* CuMnIn4S8 in R3m, #160, at T = 600 K: DFT (r2SCAN) median mean free path of heat carriers 31 nm, median group speed of heat-conducting phonon modes 2.5 km s⁻¹, median relaxation time τ of the heat carriers 9.9 ps
* Ga7AlAs8 in F-43m, #216, at T = 300 K: DFT (r2SCAN) median mean free path of heat carriers 320 nm, median group speed of heat-conducting phonon modes 2.6 km s⁻¹, median relaxation time τ of the heat carriers 100 ps